Task: estimate the DFT (r2SCAN) result for monoclinic Sr3Ge2N2 in P21/m.
Answer: volume of the unit cell 312.8 Å³ and number of atoms in the cell 14

Q: What does DFT (r2SCAN) give for orthorhombic H6SiC3ONF5 in Pnma?
A: The volume of the unit cell (68 atoms) is 790.8 Å³ and the volume per atom is 11.63 Å³.

Q: What does r2SCAN+rVV10 give for Ba3Sb4 in Fdd2?
A: The volume of the unit cell is 2219 Å³ and the number of atoms in the cell is 56.

Task: estimate the DFT (r2SCAN) result for tetragonal Cs2HfCl4Br2 in I4/mmm.
Answer: volume of the unit cell 606.9 Å³ and number of formula units Z 2

Task: estimate the DFT (PBEsol) result for rhombohedral TaTi3V6Cu2 in R3m.
Answer: volume of the unit cell (hexagonal axes, 36 atoms) 506.4 Å³

Task: estimate the r2SCAN+rVV10 result for monoclinic Cd3SbBr2Cl in Pm.
Answer: volume of the unit cell 233.5 Å³ and number of atoms in the cell 7

Q: What does r2SCANh give for tetragonal Li2CdGeO4 in I-42m?
A: The volume of the unit cell (Z = 2) is 180.6 Å³ and the volume per atom is 11.29 Å³.

Task: estimate the hybrid DFT (HSE06) result for triclinic ordered Sn0.25Ge0.75S2 in P1.
Answer: volume of the unit cell 320.9 Å³ and number of atoms in the cell 12

Q: What does DFT (LDA) give for rhombohedral ordered Sc0.5In0.5N in R-3m?
A: The volume of the unit cell (hexagonal axes, 12 atoms) is 139.1 Å³.

Task: estimate the SCAN result for pyrochlore Y2Ti2O7 in Fd-3m.
Answer: volume of the unit cell (88 atoms) 1025 Å³ and volume per atom 11.65 Å³

Q: What does DFT (r2SCAN) give for tetragonal SmAg2Sn2 in I4/mmm?
A: The volume of the unit cell (10 atoms) is 237.7 Å³.

Task: estimate the PET-OMAD-S (machine-learned potential) result for rhombohedral Pb4GeSe4Te in R3m.
Answer: volume of the unit cell (hexagonal axes) 837.3 Å³ and number of atoms in the cell 30

Task: estimate the DFT (r2SCAN) result for tetragonal Ca3YO4 in P4/mmm.
Answer: volume of the unit cell 109.8 Å³, number of atoms in the cell 8 and volume per atom 13.72 Å³

Q: What does rev-vdW-DF2 give for rhombohedral PdPtH6 in R-3?
A: The volume of the unit cell (hexagonal axes) is 204.9 Å³ and the number of atoms in the cell is 24.

Task: estimate the DFT (PBEsol) result for WC-type NbN.
Answer: volume of the unit cell (Z = 1) 21.19 Å³

Task: estimate the MACE-MPA-0 (machine-learned potential) result for tetragonal Pt5CdP in P4/mmm.
Answer: volume of the unit cell 112.1 Å³ and number of atoms in the cell 7

Q: What does DFT (r2SCAN) give for orthorhombic Ca6CuAg2 in Immm?
A: The volume of the unit cell is 1102 Å³ and the number of formula units Z is 4.

Q: What does DFT (r2SCAN) give for orthorhombic Y6PdS4 in Cmcm?
A: The volume of the unit cell is 1005 Å³ and the number of atoms in the cell is 44.

Task: estimate the r2SCAN+rVV10 result for tetragonal Li7AsSe2 in I4/mmm.
Answer: volume of the unit cell (Z = 2) 326.4 Å³

Q: What does r2SCAN+D3(BJ)-ATM give for monoclinic ordered K0.5Na0.5TlO in Cm?
A: The volume of the unit cell (12 atoms) is 257.3 Å³.

Q: What does DFT (r2SCAN) give for rhombohedral KAsF6 in R-3?
A: The volume of the unit cell (hexagonal axes, Z = 3) is 331.4 Å³.

Q: What does DFT (LDA) give for trigonal SrLaAg2Ga2 in P-3m1?
A: The volume of the unit cell is 138.9 Å³ and the number of atoms in the cell is 6.

Task: estimate the LAK result for delafossite CuTaN2.
Answer: volume of the unit cell (hexagonal axes) 153.6 Å³, number of atoms in the cell 12 and volume per atom 12.80 Å³

Task: estimate the DFT (PBE) result for L12 Pt3Ga in Pm-3m.
Answer: volume of the unit cell (4 atoms) 61.11 Å³